r2SCAN+rVV10 run on Bi4Mg3Te9 in C2/m finished: conventional cell volume (32 atoms) = 1017 Å³
DFT-r2SCAN run on orthorhombic Fe3Rh3Sn2 in Pmmm finished: conventional cell volume (8 atoms) = 118.6 Å³
r2SCAN+rVV10 run on HfO(NO3)2 in R-3 finished: conventional cell volume (hexagonal axes) = 2331 Å³, number of formula units Z = 18
DFT-HSE06 run on cubic MgRhTiTl in F-43m finished: conventional cell volume (Z = 4) = 268.4 Å³
DFT-PBE run on orthorhombic AuMn2Ni2Pt3 in Pmmm finished: conventional cell volume = 114.2 Å³, number of atoms in the cell = 8
rVV10 run on monoclinic C7H4Br2O in P2_1 finished: conventional cell volume = 364.6 Å³, number of atoms in the cell = 28
DFT-r2SCAN run on tetragonal HHf2Sb2 in P-4m2 finished: conventional cell volume = 95.20 Å³, number of atoms in the cell = 5
r2SCAN+rVV10 run on ScBePS in P3m1 finished: conventional cell volume (Z = 1) = 67.52 Å³
MACE-MPA-0 (machine-learned potential) run on trigonal GaIO6Pb in P312 finished: conventional cell volume (9 atoms) = 131.3 Å³
DFT-PBEsol run on trigonal AlGa3N2Sb2 in P3m1 (remark: doubtful: it relaxed to a cell whose proportions differ from the given one's by over 8%) finished: conventional cell volume (8 atoms) = 138.2 Å³
DFT-PBE run on ZnSiN2 in P-6m2 finished: conventional cell volume = 47.59 Å³, number of formula units Z = 1
DFT-r2SCAN run on monoclinic Ca3LiO12P3Zn in Cc finished: conventional cell volume = 960.8 Å³, number of formula units Z = 4
DFT-PBEsol run on orthorhombic platinum digermanide (PtGe2) in Pnnm finished: conventional cell volume = 104.7 Å³, number of formula units Z = 2
DFT-PBE run on cubic Laves phase Ir2Sc finished: conventional cell volume = 405.6 Å³, number of atoms in the cell = 24
DFT-PBE run on InGa3N4 in P3m1 finished: conventional cell volume (16 atoms) = 205.0 Å³, volume per atom = 12.81 Å³
r2SCAN+rVV10 run on orthorhombic BaPt3Sr2 in Cmcm finished: conventional cell volume (Z = 4) = 672.0 Å³
PET-MAD-S 1.6 (machine-learned potential) run on cubic Cu3LiS4Ti in P-43m finished: conventional cell volume = 164.7 Å³, number of formula units Z = 1, volume per atom = 18.30 Å³
MACE-MPA-0 (machine-learned potential) run on orthorhombic Ge2NbSi2W in Amm2 finished: conventional cell volume = 178.6 Å³, number of formula units Z = 2
DFT-r2SCAN run on MgHg2Se3 in P-3m1 finished: conventional cell volume = 137.1 Å³, number of atoms in the cell = 6
optB86b-vdW run on orthorhombic HfNb2O8W in Cmmm finished: conventional cell volume = 285.3 Å³, number of formula units Z = 2
DFT-r2SCAN run on monoclinic CNb4Te5 in C2/m finished: conventional cell volume = 462.0 Å³, number of formula units Z = 2, volume per atom = 23.10 Å³
r2SCAN+SOC run on tetragonal F2Rb in I4/mmm finished: conventional cell volume (Z = 2) = 112.5 Å³, volume per atom = 18.74 Å³
DFT-r2SCAN run on Y3Zr2Sn2Sb in I4/mmm finished: conventional cell volume = 439.7 Å³, number of atoms in the cell = 16
r2SCAN+rVV10 run on Ti2CuSb3 in P-4m2 finished: conventional cell volume = 117.1 Å³, number of atoms in the cell = 6